Calculated properties

Pb2SbTaO6 (space group P4/mmm)
functional: MACE-MPA-0 (machine-learned potential)
cell volume V (Z = 1): 148.4 Å³
volume per atom: 14.84 Å³

bcc K
functional: DFT-r2SCAN
unit cell volume (2 atoms): 152.2 Å³

WZrSi2 (space group Pmc2_1)
functional: MACE-MPA-0 (machine-learned potential)
volume of the conventional unit cell (8 atoms): 126.4 Å³

BaPbW2O8 (space group I-4)
functional: PET-OMAD-S (machine-learned potential)
volume of the conventional unit cell (24 atoms): 376.3 Å³
volume per atom: 15.68 Å³

beta-Sn
functional: DFT-PBEsol
conventional cell volume (4 atoms): 107.5 Å³

rock-salt KCl (space group Fm-3m)
functional: SCAN
volume of the unit cell: 242.8 Å³
number of atoms in the cell: 8

Cu2InGaTe2Se2 (space group Fmm2)
functional: DFT (LDA)
unit cell volume: 808.3 Å³
number of formula units Z: 4

Sc4Se4TeS (space group C2/m)
functional: r2SCAN+rVV10
unit cell volume: 493.5 Å³
number of formula units Z: 2
volume per atom: 24.67 Å³

Gd2CBr (space group R-3m)
functional: DFT-r2SCAN
volume of the unit cell (hexagonal axes): 259.8 Å³
number of atoms in the cell: 12
volume per atom: 21.65 Å³

Sc2PdGa8 (space group P4/mmm)
functional: DFT-r2SCAN
cell volume V (Z = 1): 187.7 Å³
volume per atom: 17.06 Å³

thenardite-type Ag2SO4
functional: DFT-r2SCAN
cell volume: 764.4 Å³
number of formula units Z: 8

Ti2Mo2Se5Te3 (space group P3m1)
functional: vdW-DF3-opt1
unit cell volume: 272.1 Å³
number of formula units Z: 1

EuAl2S4 (space group Cccm)
functional: DFT-r2SCAN
conventional cell volume (28 atoms): 646.8 Å³

Ta5Ge2C3 (space group R-3m)
functional: PET-OMAD-S (machine-learned potential)
unit cell volume (hexagonal axes, 30 atoms): 399.0 Å³

Ba3BiAs4 (space group Immm)
functional: DFT-PBEsol
volume of the unit cell: 523.2 Å³
number of atoms in the cell: 16

Nb2NiTe6 (space group C2/m)
functional: r2SCAN+rVV10
cell volume V: 469.4 Å³
number of formula units Z: 2